DFT results

PBE predicts that LaIr (Pm-3m, cubic) has a magnetic moment per formula unit of 0.00 μB. RPBE predicts that K2AgFeF6 (Fm-3m, cubic) (remark: not the ground state) has a magnetic moment per formula unit of 4.96 μB. OFR2 predicts that Fe3AlB4 (Pmmm, orthorhombic) has a magnetic moment per formula unit of 3.67 μB. r²SCAN predicts that U2Ni3Al (P63/mmc, hexagonal) (remark: another spin order may be lower) has a magnetic moment per formula unit of 3.32 μB. r2SCAN+U gives LiCrV2O4 (C2/c, monoclinic) (remark: the magnetic order is undecided) a magnetic moment per formula unit of 0.00 μB. PBEsol+SOC gives RuCo5 (P-62m, hexagonal) (remark: another spin order may be lower) a magnetic moment per formula unit of 7.31 μB. r2SCAN+rVV10 predicts that AgBi2O2(PO4) (Pna21, orthorhombic) has a magnetic moment per formula unit of 0.00 μB. PBE predicts that Sm3Zn11 (Immm, orthorhombic) (remark: 4f moments left out) has a magnetic moment per formula unit of 0.00 μB. r²SCAN gives Cr3AlO4Cl4 (Amm2, orthorhombic) (remark: another spin order may be lower) a magnetic moment per formula unit of 9.0 μB. r²SCAN predicts that VMn6C3 (P63mc) (remark: the magnetic order is undecided) has a magnetic moment per formula unit of 3.99 μB. vdW-DF2 gives SnReS4 (P3m1, trigonal) (remark: another spin order may be lower) a magnetic moment per formula unit of 0.82 μB. r2SCAN+rVV10 predicts that YInTe3 (R3m, rhombohedral) has a magnetic moment per formula unit of 0.00 μB. LDA gives Mg8Zr2As3Se7 (P-6m2) (remark: the magnetic order is undecided) a magnetic moment per formula unit of 0.25 μB. PBE predicts that A15 Mo3Sn (Pm-3n, cubic) has a magnetic moment per formula unit of 0.00 μB. r2SCAN+rVV10 predicts that Ge3N4 (P31c) has a magnetic moment per formula unit of 0.00 μB. r²SCAN gives Sr2PdH3 (Immm) a magnetic moment per formula unit of 0.00 μB.